r2SCAN+rVV10 run on K2TcI6 (P21/c, monoclinic) finished: average atomic basin volume of potassium from Bader analysis = 22.7 Å^3, average atomic basin volume of technetium from Bader analysis = 16.0 Å^3, average atomic basin volume of iodine from Bader analysis = 47.0 Å^3
r2SCAN+rVV10 run on USeBr (P-1, triclinic) finished: average atomic basin volume of uranium from Bader analysis = 22.8 Å^3, average atomic basin volume of selenium from Bader analysis = 33.4 Å^3, average atomic basin volume of bromine from Bader analysis = 34.8 Å^3